Computed values

* C₁₂H₁₀Br₄ (P1̄): r2SCAN+rVV10 C44 6.8 GPa, C55 5.7 GPa, C66 4.3 GPa, C14 0.7 GPa, C15 0.2 GPa, C16 0.0 GPa
* Mn2Pt4Zn3 (C2/m): r2SCAN C46 3.5 GPa